r2SCAN+rVV10 predicts that Ti3C2O2 [R-3m] has a volume of the unit cell (hexagonal axes) of 225.8 Å³ and a number of formula units Z of 3.